r²SCAN gives a (011)-oriented surface of triclinic Hf3ZrO in P-1 a γ_surf of 2.16 J m-2.